## LaPtGe2 in Cmcm, (001) surface, 11.0 Å film
r2SCAN+SOC results
WF: 3.87 eV

## KBaTiF₆ in C2/c
r2SCAN+U results
Ti–F nearest-neighbor distance: 1.97 Å
K–F nearest-neighbor distance: 2.57 Å
Ba–F nearest-neighbor distance: 2.61 Å

## Fr2HfH6 in P-3m1
RS-DDH results
calculated Eg (direct): 4.132 eV

## YSc2Cu2 in Cmcm
r2SCAN results
ρλ along the worst axis: 22.9 ×10⁻¹⁶ Ω m²

## rhombohedral Bi₂Se₃
r2SCANh results
rigidity modulus μ of the isotropic aggregate: 14.3 GPa
polycrystalline elastic modulus E: 36.1 GPa
isotropic Poisson ratio ν: 0.263
c11: 79.2 GPa
c12: 22.8 GPa
c13: 12.1 GPa
lab value: Bi2Se3 (R-3m): Young's modulus 70 GPa (film, on c-plane sapphire, approximate, Berkovich nanoindentation)

## AuPdSn in Pmn2₁, lattice fixed to that of AuInSn
r2SCAN results
average nearest-neighbor distance: 2.763 Å
⟨d⟩ from the Pd site to its 4 NNs: 2.807 Å

## Y₂InSn in Amm2
r2SCAN results
mean atomic volume: 27.9 Å3/atom

## MgLi2SnTe4 in I-4
WC results
remark: without LO-TO splitting
highest phonon wavenumber at q = 0 (without LO–TO splitting): 344 cm-1